| Crystal | Symmetry | Case | Method | High-frequency dielectric constant used as input to AMSET |
|---|---|---|---|---|
| Na2InAlSn4 | P21, #4 | temperature: 900, bands: hse06, carriers: electrons, doping: 19 | perturbation theory (r²SCAN) | 19.5 |